DFT results

rhombohedral ordered Bi2Te1.5Se1.5 in R3m / Boltzmann equation in r2SCAN+rVV10 / off-diagonal fraction κ_OD/κ_L at 300 K (BTE, r2SCAN) 10.28 % / average relative linewidth ⟨Γ/ω⟩ at 300 K from the r2SCAN phonon Boltzmann equation 3.35 % / Tr(κ_L)/3 at 300 K from DFT (r2SCAN) and the Boltzmann transport equation 1.58 W m-1 K-1
trigonal Ge3TeSe2 in P3m1 / Boltzmann equation in r2SCAN+rVV10 / off-diagonal fraction κ_OD/κ_L at 300 K (BTE, r2SCAN) 10.14 % / lattice thermal conductivity anisotropy κ_max/κ_min at 300 K (dispersion-corrected r2SCAN) 2.1 / κ_lat along the lowest-conductivity axis (T = 300 K, r2SCAN+rVV10) 1.23 W m-1 K-1 / mean relative phonon linewidth at 300 K (dispersion-corrected r2SCAN) 3.0 % / Tr(κ_L)/3 at 300 K from DFT (r2SCAN) and the Boltzmann transport equation 2.11 W m-1 K-1
orthorhombic BiMoO4 in Cmcm / Boltzmann equation in r2SCAN / off-diagonal fraction κ_OD/κ_L at 300 K (BTE, r2SCAN) 13.19 % / average relative linewidth ⟨Γ/ω⟩ at 300 K from the r2SCAN phonon Boltzmann equation 3.31 %
monoclinic K2Ba2O3 in C2/m / Boltzmann equation in r2SCAN / off-diagonal fraction κ_OD/κ_L at 300 K (BTE, r2SCAN) 11.94 % / lattice thermal conductivity anisotropy ratio κ_max/κ_min at 300 K (BTE, r2SCAN) 2.00 / lowest principal lattice thermal conductivity at 300 K from the phonon Boltzmann equation with r2SCAN force constants 1.30 W m-1 K-1 / average relative linewidth ⟨Γ/ω⟩ at 300 K from the r2SCAN phonon Boltzmann equation 6.22 % / Tr(κ_L)/3 at 300 K from DFT (r2SCAN) and the Boltzmann transport equation 1.87 W m-1 K-1 / r2SCAN orientationally averaged lattice thermal conductivity κ_lat for 20 nm grains at 300 K 1.08 W m-1 K-1